{"formula": "Al₄O₈Ti", "sg": "C2/m, monoclinic", "case": "(711̄) surface, AlO2 (out of Al4O8Ti) termination above Al3TiO6 (out of Al4O8Ti) and Al4O8Ti", "xc": "r2SCAN", "calculated surface band gap [eV]": 1.81}
{"formula": "ordered Mg₀.₅Hg₀.₅SnAs₂", "sg": "I4̄, tetragonal", "case": "n-type conduction", "xc": "r²SCAN + SOC", "remark": "The undoped crystal's own electrons and holes change the coefficient by 10 μV/K or more up to 10¹⁸ per cm³ at 600 K and up to 10¹⁸ at 900 K, and the second set's often at heavier doping and lower temperature too. Those values hang on the gap, and on giving electrons and holes the same relaxation time. r2SCAN usually makes a gap too narrow. HSE06 gives these bands a gap of 0.41 eV", "peak relaxation-time-normalized power factor at 300 K [×10¹⁰ W/(m K² s)]": 0.46, "peak relaxation-time-normalized power factor at 600 K [×10¹⁰ W/(m K² s)]": 1.7, "peak relaxation-time-normalized power factor at 900 K [×10¹⁰ W/(m K² s)]": 4.1}
{"formula": "2D heterostructure ZrSe₂/In2Se3-oct", "xc": "r²SCAN+rVV10 with HSE06 band edges", "remark": "this method failed a lab check: barrier for holes", "valence-band offset (bottom layer minus the top layer) [eV]": -0.867}
{"formula": "AuIn5", "sg": "Cmmm", "xc": "r2SCAN", "atomic volume [Å³/atom]": 24.3}
{"formula": "AlGaMo", "sg": "P1̄, triclinic", "xc": "r2SCAN", "σ_abs/V for a small spherical nanoparticle in water at λ = 400–700 nm [μm²/μm³]": 10, "σ_abs/V for a small spherical nanoparticle in water at λ = 700–1350 nm [μm²/μm³]": 3.8}
{"formula": "Co₂NiTa", "case": "slab cut parallel to the (100) plane, about 9 Å thick, with Cu for the outermost Co", "xc": "HISS", "remark": "doubtful", "E_vac − EF [eV]": 4.46}
{"formula": "Fddd Sc₂S₃(001) on top of Pa3̄ MgTe₂(110)", "xc": "r²SCAN+rVV10", "interfacial work of separation [J/m2]": 0.41, "shortest nearest-neighbor distance across the interface [Å]": 2.59, "interface dipole Δ [eV]": -0.75}
{"formula": "platinum disulfide", "sg": "P3̄m1, trigonal", "experiment": "density = 7.83 g/cm³", "xc": "vdW-DF-cx", "ρ [g/cm3]": 8.17, "signed distance to the hull of all other phases (positive above) [meV/atom]": -105}
{"formula": "Ga₃Y₅", "sg": "P4/ncc, tetragonal", "xc": "r2SCAN", "reflectance (λ = 450 nm) [%]": 33, "reflectance (λ = 550 nm) [%]": 48, "reflectance (λ = 633 nm) [%]": 61, "reflectance (λ = 650 nm) [%]": 62}
{"formula": "Cl₆Rb₃Y", "sg": "R3̄, rhombohedral", "xc": "LDA", "lowest zone-center optical phonon frequency (negative if imaginary) [cm⁻¹]": 50.53}
{"formula": "ordered Sn₀.₃₇₅Ge₀.₂₅Si₀.₃₇₅", "sg": "P3m1, trigonal", "case": "at 2 GPa", "xc": "AM05+SOC", "density of states within about 0.2 eV of the Fermi energy [states/eV per atom]": 0.184}
{"formula": "As₂BaSc₂", "sg": "I4/mmm, tetragonal", "xc": "r²SCAN+rVV10", "number of electrons in occupied 4p states per As atom": 4.3, "arsenic 4p band centre (filled states only, Fermi level at zero) [eV]": -3.03}
{"formula": "Ni(111) on top of SrF₂(110)", "xc": "r²SCAN+rVV10", "interfacial distance [Å]": 2.31}
{"formula": "Cl₈CrSn₂Tl", "sg": "P1̄, triclinic", "xc": "r²SCAN+U+rVV10", "effective electron mass at 5° to the [101] direction [m₀]": 1.4, "electron effective mass at 2° from the normal to the ac plane [m₀]": 7.9, "effective electron mass at 10° to the [101̄] direction [m₀]": 12}
{"formula": "Nb₇Ta₅", "sg": "Cmmm, orthorhombic", "xc": "r2SCAN", "ρ [g/cm3]": 11.94, "signed distance to the hull of all other phases (positive above) [meV/atom]": 3, "atomisation energy per atom [eV per atom]": 7.07, "density of states at the Fermi level [per eV per atom]": 1.35}
{"formula": "Au₂SeTe₂", "sg": "C2/m, monoclinic", "xc": "HSE06", "lowest zone-center optical phonon frequency (negative if imaginary) [cm⁻¹]": -46.89}
{"formula": "BaPd2Sn5", "sg": "Immm", "xc": "r2SCAN", "ε2 at 0.5 eV excluding the intraband (Drude) term": 82, "ε2 at 0.75 eV excluding the intraband (Drude) term": 56, "ε2 at 1 eV excluding the intraband (Drude) term": 44, "ε2 at 1.25 eV excluding the intraband (Drude) term": 29, "ε2 at 1.5 eV excluding the intraband (Drude) term": 26, "ε2 at 2 eV excluding the intraband (Drude) term": 20}
{"formula": "Fe4Co8Ga3Si", "sg": "R-3m", "xc": "r2SCAN", "net spin moment [Bohr magnetons per atom]": 1.32}
{"formula": "CaRh3B2", "sg": "P6/mmm", "xc": "r2SCAN", "plasma frequency [eV]": 3.8, "⟨v_F²⟩^(1/2) [×10⁶ m/s]": 0.65, "ω_log [meV]": 26, "λ-weighted rms phonon frequency √⟨ω²⟩ [meV]": 39, "product λ⟨ω²⟩ of electron-phonon coupling strength and mean-square phonon energy [meV²]": 210, "λ-weighted median phonon energy [meV]": 21}
{"formula": "CrO(OH)", "sg": "Pmn21", "experiment": "CrO(OH) (phase not stated): optical gap = 3.0 eV (n-type inner layer of passive film on Cr, pH 8.5 buffer, photocurrent spectroscopy)", "xc": "r²SCAN+U", "calculated band gap [eV]": 2.85}
{"formula": "AlCuPdZr", "sg": "P6₃mc, hexagonal", "xc": "r2SCAN", "modulus of rigidity [GPa]": 59.3, "Young's modulus [GPa]": 157, "Poisson's ratio (μ)": 0.32, "ρ [g/cm3]": 7.35, "bulk modulus of elasticity [GPa]": 145, "universal anisotropic index": 0.12}
{"formula": "GaPSe₄", "sg": "P4̄2c, tetragonal", "xc": "rVV10", "single-crystal elastic constant C13 [GPa]": 11.22, "single-crystal elastic constant C33 [GPa]": 23.53, "single-crystal elastic constant C44 [GPa]": 9.74, "Poisson's ratio (Voigt–Reuss–Hill average)": 0.313}
{"formula": "Si-Y-Al-O-N glass (cation ratio Si:Y:Al = 58:35:7, N/(N+O) = 0.3)", "xc": "HSE06", "remark": "a learned potential made the glass", "calculated bandgap with tail states [eV]": 4.445}
{"formula": "orthorhombic lanthanum gallate", "xc": "r²SCAN with independent particles and HSE06's gap, at long wavelengths", "independent-particle birefringence Δn in the long-wavelength limit": 0.026, "static refractive index in the independent-particle approximation": 2.06}
{"formula": "Pt₅ScTi₄", "sg": "P4/mmm, tetragonal", "xc": "r2SCAN", "ε2 at 0.5 eV excluding the intraband (Drude) term": 27, "ε2 at 0.75 eV excluding the intraband (Drude) term": 26, "ε2 at 1 eV excluding the intraband (Drude) term": 33, "ε2 at 1.25 eV excluding the intraband (Drude) term": 45, "ε2 at 1.5 eV excluding the intraband (Drude) term": 33, "ε2 at 2 eV excluding the intraband (Drude) term": 20}
{"formula": "I₃Li₂Tl", "sg": "P4̄m2, tetragonal", "case": "at 1 GPa", "xc": "SCAN", "atomic volume [Å³/atom]": 32.8}
{"formula": "ordered Cd₀.₅Zn₀.₅Se₀.₅Te₀.₅", "sg": "I2₁2₁2₁, orthorhombic", "case": "at 4 GPa", "xc": "DD-r²SCANH", "calculated minimum vertical band gap [eV]": 2.054}
{"formula": "CaMgSe2", "sg": "R-3m", "case": "at 600 K", "xc": "r2SCAN", "a-axis lattice thermal conductivity of a single 100 nm grain [W/m-K]": 2.2, "κL along b in a single 100 nm grain [W/m-K]": 2.2, "c-axis κph within one 100 nm crystallite [W/m-K]": 2.4}
{"formula": "P4̄3m Cu₃NbSe₄(100) on top of F4̄3m CdS(100), fit 2", "xc": "r²SCAN+rVV10", "shortest nearest-neighbor distance across the interface [Å]": 2.29}
{"formula": "iridium monosilicide", "sg": "P2₁/c, monoclinic", "case": "(010) surface, 15.9 Å film", "xc": "HISS", "remark": "doubtful: it includes the strain energy of another functional's geometry", "surface energy σ [J/m2]": 2.54}
{"formula": "barium dititanate", "sg": "C2, monoclinic", "experiment": "thermal conductivity = 0.0302 W/(cm K) (328.3 K)", "xc": "Boltzmann equation in r²SCAN", "r2SCAN BTE coherent share of κ_lat at 300 K [%]": 26.49, "r2SCAN anisotropy ratio (max/min) of the lattice thermal conductivity κL at 300 K": 1.26, "κ_lat along the lowest-conductivity axis (T = 300 K, r²SCAN) [W/m-K]": 2.32, "average frequency-normalised phonon broadening at 300 K at the r2SCAN level [%]": 3.6, "average κL at 300 K (BTE, r2SCAN) [W/m-K]": 2.66}
{"formula": "AlGaMgO₄", "sg": "Cmc2₁, orthorhombic", "xc": "LDA", "remark": "doubtful: it includes the strain energy of another functional's geometry", "E_f [eV per atom]": -2.83}